CuKPdS₅ (space group P2₁/m, No. 11) / DFT-r2SCAN / heat of formation: -0.54 eV/atom
Ce₃Pb₂PdPt₂Tl (space group Amm2, No. 38) / DFT-r2SCAN / cell volume per atom: 24.1 Å³ per atom
CoFS (space group P2/m, No. 10) / DFT-r2SCAN / ratio of bulk to shear moduli (K/G): 1.87 / longitudinal sound velocity: 6.03 km/s / transverse sound velocity: 3.37 km/s / average sound velocity: 3.75 km/s / Debye temperature: 470 K / minimum lattice thermal conductivity κ_min: 1.3 W m⁻¹ K⁻¹
amorphous ITZO (Zn:In:Sn = 43:33:24) / r²SCAN+rVV10 (remark: a learned potential made the glass) / material density: 6.34 g/cm³
La6Si2N (space group P21/c) / DFT-r2SCAN / heat of formation: -0.74 eV/atom
Ca₅SrZn₆ (space group Cmmm, No. 65) / DFT-r2SCAN / heat of formation: -0.21 eV/atom
Ag₄SnTe₅ (space group I4/m, No. 87) / r²SCAN+rVV10 / electronic density of states at the Fermi level N(EF): 0.51 per eV per atom
amorphous HfO₂, thallium atom occupying a hafnium site / DFT-HSE06 (remark: this method failed its lab check; a learned potential made the glass) / CTL standard deviation across sites, (-1/-2), relative to E_VBM: 0.30 eV / CTL standard deviation across sites, (-2/-3), relative to E_VBM: 0.58 eV / CTL standard deviation across sites, (-1/-3), relative to E_VBM: 0.41 eV
PtRh₂Zn (space group Cm, No. 8) / DFT-r2SCAN / Im ε_inter at ħω = 3 eV: 15 / Im ε_inter at ħω = 5 eV: 5.4
As₄CdGa₄S (space group R3m, No. 160), indium atom occupying a cadmium lattice site / r²SCAN with HSE06 band edges / transition level ε(0/+1) measured from the VBM: 1.23 eV / transition level ε(0/+1) measured down from the CBM: 0.01 eV
monoclinic tungsten(VI) oxide (space group P2₁/c, No. 14), interstitial copper atom / DFT-HSE06 / ZPL (h⁺ capture at q = +1): 2.45 eV / Franck–Condon shift for hole capture at charge +1: 0.98 eV / vertical emission energy for radiative hole capture by the +1 state: 1.47 eV / luminescence band width at 300 K for capture of a hole by the defect with charge +1: 0.64 eV
Hf2GeAs3 (space group P-4m2) / DFT-r2SCAN / DOS(EF) (with SOC): 0.29 per eV per atom
AsCl₂PTe₂ (space group Cm, No. 8) / PBEsol+D3(BJ) / computed band-gap energy: 0.64 eV
AlCrMoO₆ (space group P4₂nm, No. 102) / r²SCAN+U / root-mean-square displacement of Al along one axis at 298 K: 0.061 Å / root-mean-square displacement of Cr along one axis at 298 K: 0.054 Å / root-mean-square displacement of Mo along one axis at 298 K: 0.052 Å / root-mean-square displacement of O along one axis at 298 K: 0.066 Å
Sc2TiGeO7 (space group Cm) / DFT-PBEsol / bulk modulus: 145 GPa
I₆SbTlV (space group P312, No. 149) / r²SCAN+U+rVV10 / electric field gradient Vzz at Tl: -2.29 ×10²¹ V/m² / EFG asymmetry parameter η at the Tl site: 0.01 / electric field gradient Vzz at V: 0.128 ×10²¹ V/m² / EFG asymmetry parameter η at the V site: 0.00 / size of the V NMR quadrupolar coupling CQ: 0.161 MHz / highest V NQR frequency: 0.035 MHz